1. Mn2P5O16 (P2/c): r²SCAN+U shifted to the HSE06 gap direct-transition absorption coefficient α(589 nm) 2.4 per μm, theoretical maximum power conversion efficiency of a 0.5 μm thick solar cell from direct absorption 2.4 %
2. SmNiSb (F-43m): r²SCAN shifted to the HSE06 gap direct-transition absorption coefficient α(589 nm) 46 per μm, theoretical maximum power conversion efficiency of a 0.5 μm thick solar cell from direct absorption 5.9 %